formula, symmetry, functional, result
Sn3MoO6, P21/c, r2SCAN+rVV10, conventional cell volume (80 atoms) 1164 Å³; volume per atom 14.55 Å³
NaAg2Cl3, I4/mmm, r²SCAN, unit cell volume (Z = 2) 258.1 Å³; volume per atom 21.51 Å³
Ca2PdZn2, Immm, r²SCAN, unit-cell volume 217.9 Å³; number of atoms in the cell 10; volume per atom 21.79 Å³
CdGe₃O₇, C2, HSE06, volume of the conventional unit cell (Z = 2) 258.3 Å³
CuZr, Cmcm, PET-OMat-S (machine-learned potential), cell volume V (8 atoms) 140.0 Å³
RbLiF₂, C2/c, r²SCAN, conventional cell volume 499.8 Å³; number of atoms in the cell 32
HfMo₆P₄, P6̄m2, GGA-PBEsol, unit-cell volume 159.3 Å³; number of atoms in the cell 11
BeGa2SiN4, I-42m, SevenNet-0 (machine-learned potential), conventional cell volume (16 atoms) 159.9 Å³